Computed values

## GeRuSe₄ (space group Cmmm, no. 65)
MACE-MPA-0 (machine-learned potential) results
volume of the unit cell (12 atoms): 276.8 Å³

## InB₃N₃P (space group Amm2, no. 38)
PBEsol results
unit cell volume: 227.1 Å³
number of formula units Z: 2
volume per atom: 14.20 Å³

## Ni₃CoGe₂Si₂ (space group Amm2, no. 38)
r2SCAN results
unit cell volume: 192.3 Å³
number of formula units Z: 2

## HfTi₂PbS₆ (space group P4/mmm, no. 123)
PBE results
cell volume V: 203.4 Å³
number of atoms in the cell: 10
volume per atom: 20.34 Å³

## CeSi₂ (cerium disilicide) (space group P6/mmm, no. 191)
r2SCAN results
volume of the conventional unit cell (3 atoms): 59.01 Å³

## NiAs-type aluminum arsenide (space group P6₃/mmc, no. 194)
GFN1-xTB (tight binding) results
remark: doubtful: it relaxed to a cell whose proportions differ from the given one's by over 8%
cell volume V: 66.98 Å³
number of atoms in the cell: 4

## Bi₄Y₄GdLa₃ (space group C2/m, no. 12)
r2SCAN results
volume of the conventional unit cell (24 atoms): 738.3 Å³

## Ta₃ZrC₄ (space group P2₁/m, no. 11)
r2SCAN results
unit cell volume (16 atoms): 184.5 Å³

## CoY₃Ge₇ (space group Amm2, no. 38)
r2SCAN results
unit cell volume (Z = 2): 425.5 Å³
volume per atom: 19.34 Å³

## BiBa₂PO₆ (space group Fm3̄m, no. 225)
MACE-MPA-0 (machine-learned potential) results
volume of the unit cell: 562.6 Å³
number of atoms in the cell: 40
volume per atom: 14.07 Å³

## Sn₂Pb₈Se₆TeS₃ (space group Pm, no. 6)
PET-OMAD-S (machine-learned potential) results
conventional cell volume: 553.7 Å³
number of formula units Z: 1

## HgPb₃SSe₃ (space group Cm, no. 8)
r2SCAN results
unit cell volume: 468.4 Å³
number of formula units Z: 2
volume per atom: 29.27 Å³

## Zr₃Al₄O₁₂ (space group R3̄, no. 148)
r2SCAN results
cell volume V (hexagonal axes, 57 atoms): 598.1 Å³

## CoKO₂ (space group P4/nmm, no. 129)
r²SCAN-L results
remark: not the ground state
cell volume: 115.1 Å³
number of formula units Z: 2

## Ge₂S₃F₂ (space group C222₁, no. 20)
r²SCAN+rVV10 results
conventional cell volume: 627.5 Å³
number of atoms in the cell: 28
volume per atom: 22.41 Å³

## GaScRbF₇ (space group Amm2, no. 38)
SevenNet-l3i5+D3(BJ) (machine-learned potential) results
volume of the conventional unit cell: 275.4 Å³
number of formula units Z: 2
volume per atom: 13.77 Å³

## PbMnLa (space group P4/nmm, no. 129)
r2SCAN results
unit-cell volume: 164.5 Å³
number of atoms in the cell: 6

## Ho₂SiI₂ (space group R3̄m, no. 166)
r²SCAN+rVV10 results
unit cell volume (hexagonal axes, 15 atoms): 474.0 Å³
volume per atom: 31.60 Å³

## NaLiAu2Pb2Te4 (space group P2)
PET-MAD-S 1.6 (machine-learned potential) results
unit cell volume: 309.7 Å³
number of atoms in the cell: 10

## BiAgLi₂ (space group Fm3̄m, no. 225)
r2SCAN results
volume of the conventional unit cell: 299.5 Å³
number of formula units Z: 4

## Mg₂PbCdO₄ (space group Pmm2, no. 25)
rev-vdW-DF2 results
volume of the conventional unit cell: 132.6 Å³
number of atoms in the cell: 8
volume per atom: 16.57 Å³

## GeO₂ (germania) (space group Imma, no. 74)
HSE06 results
volume of the conventional unit cell (12 atoms): 177.8 Å³

## thiospinel zinc thiochromite
PET-OMat-S (machine-learned potential) results
unit-cell volume (Z = 8): 1011 Å³
volume per atom: 18.05 Å³

## LuAl2CNO (space group R-3m)
PBEsol results
conventional cell volume (hexagonal axes, Z = 6): 424.0 Å³

## NiPdPtFe (space group Pmmm, no. 47)
PBE results
cell volume V (Z = 1): 54.59 Å³

## In₂PSb (space group P4̄m2, no. 115)
r²SCAN+rVV10 results
unit cell volume: 119.5 Å³
number of formula units Z: 1
volume per atom: 29.87 Å³

## GeSb₂Te₄ (GST124) (space group R3m, no. 160)
r²SCAN+rVV10 results
volume of the unit cell (hexagonal axes): 662.0 Å³
number of formula units Z: 3
volume per atom: 31.52 Å³

## Tl2PuSnS4 (space group P2/m)
r²SCAN+rVV10 results
unit-cell volume: 210.2 Å³
number of formula units Z: 1

## BaTlRb₂Br₅ (space group Cmc2₁, no. 36)
r²SCAN+rVV10 results
volume of the conventional unit cell: 1444 Å³
number of formula units Z: 4
volume per atom: 40.11 Å³

## ZnRh₃Sr₃ (space group Cmcm, no. 63)
r2SCAN results
cell volume (Z = 4): 661.1 Å³

## ZnGdCsTe₃ (space group Cmcm, no. 63)
revPBE results
volume of the unit cell: 968.6 Å³
number of formula units Z: 4

## Ru (ruthenium) (space group R3̄m, no. 166)
LDA results
volume of the conventional unit cell (hexagonal axes, 9 atoms): 118.4 Å³